Formula, Functional, Result
Fm-3m SnF3(100) on Fm-3m PbSe(100), r2SCAN+rVV10 with HSE06 band edges, valence-band offset (SnF₃ minus PbSe) -3.44 eV
"Zn₀.₀₆₂₅Cd₀.₉₃₇₅S₀.₁₂₅Te₀.₈₇₅/CdTe heterojunction, coherently strained to (001)-oriented CdTe", HSE06+SOC, conduction-band offset (CdTe minus Zn₀.₀₆₂₅Cd₀.₉₃₇₅S₀.₁₂₅Te₀.₈₇₅) 0.166 eV; valence-band offset (Zn₀.₀₆₂₅Cd₀.₉₃₇₅S₀.₁₂₅Te₀.₈₇₅ minus CdTe) -0.002 eV; computed E_g(Zn₀.₀₆₂₅Cd₀.₉₃₇₅S₀.₁₂₅Te₀.₈₇₅) 1.103 eV; computed E_g(CdTe) 1.266 eV